Simulation summary

Q: What does r2SCAN meta-GGA give for orthorhombic LaPdIn<sub>4</sub> [Cmcm]?
A: The second-order elastic constant C<sub>11</sub> is 118 GPa, the second-order elastic constant C<sub>12</sub> is 38.7 GPa, the second-order elastic constant C<sub>13</sub> is 62.9 GPa, the second-order elastic constant C<sub>22</sub> is 127 GPa, the second-order elastic constant C<sub>23</sub> is 46.0 GPa and the second-order elastic constant C<sub>33</sub> is 99.2 GPa.

Q: What does r2SCAN+rVV10 give for monoclinic Sr<sub>2</sub>CaLaTe<sub>4</sub> [P2/m]?
A: The second-order elastic constant C<sub>46</sub> is 15.2 GPa.